{"compound": "Li2MnCl4", "space_group": "I-42m", "method": "DFT (PBEsol)", "remark": "another spin order may be lower", "magnetic moment per formula unit [μB]": 5.00}
{"compound": "SbVO4", "space_group": "Cmmm, orthorhombic", "method": "HSE03", "remark": "other calculations of this phase find no net moment", "magnetic moment per formula unit [μB]": 2.00}
{"compound": "Fe2Co2Ni5Au3", "space_group": "Cm, monoclinic", "method": "DFT (PBEsol)", "remark": "another spin order may be lower", "magnetic moment per formula unit [μB]": 12.06}
{"compound": "Pb2FeNbO6", "space_group": "Fm-3m, cubic", "method": "MS1", "remark": "not the ground state; doubtful: the cell isn't fully relaxed", "magnetic moment per formula unit [μB]": 1.0}
{"compound": "CaNiGa2", "space_group": "Cmcm, orthorhombic", "method": "r2SCAN+rVV10", "magnetic moment per formula unit [μB]": 0.00}
{"compound": "Co3Au3In2", "space_group": "Pm, monoclinic", "method": "hybrid DFT (HSE06)", "magnetic moment per formula unit [μB]": 0.00}
{"compound": "HgCd2F6", "space_group": "P-3m1, trigonal", "method": "hybrid DFT (HSE06)", "magnetic moment per formula unit [μB]": 0.00}
{"compound": "Mn3Pt4", "space_group": "I4/mmm, tetragonal", "method": "DFT (PBE)", "magnetic moment per formula unit [μB]": 0.00}
{"compound": "La3Co2", "space_group": "R-3c", "method": "DFT (r2SCAN)", "magnetic moment per formula unit [μB]": 0.00}
{"compound": "VSn2TaTe8", "space_group": "P2/m, monoclinic", "method": "v2-sregTM", "remark": "another spin order may be lower", "magnetic moment per formula unit [μB]": 1.31}
{"compound": "Tl2CuAuS2", "space_group": "C2/m, monoclinic", "method": "r2SCAN+rVV10", "magnetic moment per formula unit [μB]": 0.00}
{"compound": "Ba2SrMoO6", "space_group": "P21/c, monoclinic", "method": "DFT (r2SCAN)", "magnetic moment per formula unit [μB]": 0.00}
{"compound": "Tl3SeI", "space_group": "Cmcm", "method": "r2SCAN+rVV10", "magnetic moment per formula unit [μB]": 0.00}
{"compound": "CeLaTeI2", "space_group": "R3m", "method": "DFT-LDA", "remark": "another spin order may be lower", "magnetic moment per formula unit [μB]": 1.12}
{"compound": "UVF6", "space_group": "Fm-3m, cubic", "method": "r2SCAN+U", "magnetic moment per formula unit [μB]": 5.00}
{"compound": "LaNpO2S", "space_group": "P3m1, trigonal", "method": "DFT (r2SCAN)", "magnetic moment per formula unit [μB]": 4.0}
{"compound": "Li7Mn5O12", "space_group": "P2/m, monoclinic", "method": "optB86b-vdW", "remark": "another spin order may be lower", "magnetic moment per formula unit [μB]": 12.0}
{"compound": "Th7Co4Ge2Si7", "space_group": "Cmmm", "method": "DFT (r2SCAN)", "remark": "the magnetic order is undecided", "magnetic moment per formula unit [μB]": 3.51}
{"compound": "Na2Mg3I8", "space_group": "R-3m, rhombohedral", "method": "r2SCAN+rVV10", "magnetic moment per formula unit [μB]": 0.00}
{"compound": "HfRuBe2", "space_group": "Cmcm, orthorhombic", "method": "DFT (r2SCAN)", "magnetic moment per formula unit [μB]": 0.00}
{"compound": "YIrGa4", "space_group": "Pmma, orthorhombic", "method": "DFT (r2SCAN)", "magnetic moment per formula unit [μB]": 0.00}
{"compound": "Sr2CdS3", "space_group": "Pnma, orthorhombic", "method": "r2SCAN+rVV10", "magnetic moment per formula unit [μB]": 0.00}
{"compound": "Ta3TiMn8Ga4", "space_group": "Pm-3m, cubic", "method": "DFT (r2SCAN)", "remark": "doubtful; another spin order may be lower", "magnetic moment per formula unit [μB]": 19.71}
{"compound": "Rh4GeO8", "space_group": "F-43m", "method": "hybrid DFT (HSE06)", "magnetic moment per formula unit [μB]": 0.00}